First-principles data

| formula | symmetry | theory | remark | mixing enthalpy with respect to P312 RbHgBiBr₆ and P312 RbHgBiCl₆ [meV/atom] |
|---|---|---|---|---|
| triclinic RbHgBiBr₃Cl₃ | P1, No. 1 | r²SCANh | doubtful: it includes the strain energy of another functional's geometry | -4.288 |